Computed values

Q: What does PBEsol give for trigonal Pb2MgS3 (space group P-3m1)?
A: The unit cell volume is 137.5 Å³ and the number of atoms in the cell is 6.

Task: estimate the PBE+D3(BJ) result for hexagonal TiMoSe2S2 (space group P-6m2).
Answer: volume of the conventional unit cell (6 atoms) 113.9 Å³